Simulation summary

According to r2SCAN+rVV10, BiSnTe (P4/nmm) has a M_tot of 0.00 μB per formula unit.

At the HSE06 level, V4SiS8 (F-43m) (remark: other calculations of this phase find no net moment) shows a M_tot of 4.00 μB per formula unit.

At the r2SCAN+U level, CoAl(BO3)2 (P2/c) shows a M_tot of 0.00 μB per formula unit.

According to BEEF-vdW, Li11Ir7Pt4Ga22 (C2/m) has a M_tot of 0.00 μB per formula unit.